First-principles data

crystal	space group	functional	remark	result
TiNH	F-43m	MN15	-	volume of the unit cell (Z = 4) 98.03 Å³; volume per atom 8.169 Å³
Ge5N2NaSr5	Pmmn	r²SCAN	-	unit cell volume 646.9 Å³; number of atoms in the cell 26
Al2S2Se	P-3m1	r2SCAN+D3(BJ)-ATM	-	cell volume V (5 atoms) 111.8 Å³
bcc Ba	-	HSE	-	cell volume V 134.0 Å³; number of atoms in the cell 2; volume per atom 67.02 Å³
MoTa3	Immm	PET-OMat-S (machine-learned potential)	-	unit cell volume 140.6 Å³; number of atoms in the cell 8
Te-I	-	PET-OMat-S (machine-learned potential)	-	volume of the conventional unit cell 105.5 Å³; number of atoms in the cell 3
BiInPd4Sb2	Imm2	GGA-PBEsol	-	unit cell volume (16 atoms) 326.6 Å³; volume per atom 20.41 Å³
F6SbTl	R-3	r2SCAN+rVV10	-	conventional cell volume (hexagonal axes) 368.4 Å³; number of atoms in the cell 24
BaNb3O9Sr2	P4/mmm	GGA-PBEsol	-	unit cell volume 197.6 Å³; number of atoms in the cell 15; volume per atom 13.18 Å³
U2NiHgSn2	P-6m2	r²SCAN	doubtful	volume of the unit cell 129.8 Å³; number of atoms in the cell 6; volume per atom 21.63 Å³
AuO4Se	I-4	SOGGA	-	unit-cell volume (Z = 2) 176.4 Å³
EuSi2	P6/mmm	r²SCAN	-	volume of the unit cell (3 atoms) 61.17 Å³
HgMg2Se3	Cc	r²SCAN	-	volume of the unit cell (24 atoms) 654.8 Å³
TaNbP2	Pm	GGA-PBEsol	-	unit cell volume (12 atoms) 210.5 Å³
AgClF3HSr3	Imm2	r²SCAN	-	cell volume V (Z = 2) 364.3 Å³
Bi2In4SSe	F222	GGA-PBEsol	-	cell volume V (32 atoms) 850.5 Å³
AlCu	I41/amd	GGA-PBEsol	-	unit cell volume (Z = 4) 105.2 Å³; volume per atom 13.15 Å³
AuNaO2	C2/m	MACE-MPA-0 (machine-learned potential)	-	unit cell volume (8 atoms) 114.2 Å³
Zn2Te3O8	C2/c	r²SCAN	-	cell volume 769.1 Å³; number of formula units Z 4
CuO2Rh	C2/m	LDA	-	unit cell volume 90.20 Å³; number of atoms in the cell 8
BeMg3Se2Te2	Pmm2	HSE12s	-	unit-cell volume (8 atoms) 216.2 Å³
marcasite-type FeSe2	Pnnm	r²SCAN	-	unit cell volume (Z = 2) 98.58 Å³; volume per atom 16.43 Å³
Ag2HfZr	P4mm	HSE	-	unit cell volume 79.40 Å³; number of formula units Z 1; volume per atom 19.85 Å³
CdHgTe2	P4/mmm	r2SCAN+rVV10	-	volume of the unit cell 111.2 Å³; number of atoms in the cell 4
Al2Cr2S5	P1	r²SCAN	-	volume of the conventional unit cell (9 atoms) 178.2 Å³
C3Ta2Zr	C2/m	GGA-PBE	-	cell volume V (Z = 4) 282.1 Å³
Cd3SeTe2	Cm	r2SCAN0	-	cell volume V (Z = 4) 782.6 Å³
KYIn2Cl6	R3	PET-OMAD-S (machine-learned potential)	-	cell volume (hexagonal axes, Z = 3) 965.2 Å³; volume per atom 32.17 Å³
Br4ClGe2IK2	Pm	r²SCAN	-	unit cell volume 348.9 Å³; number of formula units Z 1; volume per atom 34.89 Å³
Ba2CdSrTe4	P2/m	HSE	-	volume of the conventional unit cell 304.4 Å³; number of formula units Z 1; volume per atom 38.05 Å³
KBaFe4P4	Cmmm	r²SCAN	-	cell volume (20 atoms) 383.6 Å³; volume per atom 19.18 Å³
Mn4NiPd3	P4/mmm	HISS	-	unit-cell volume (8 atoms) 121.1 Å³